AlNaS2 in P-4m2; LDA; unit cell volume 87.98 Å³; number of formula units Z 1; volume per atom 22.00 Å³
GdAlTe2 in P1; PBEsol; unit cell volume (4 atoms) 103.3 Å³; volume per atom 25.82 Å³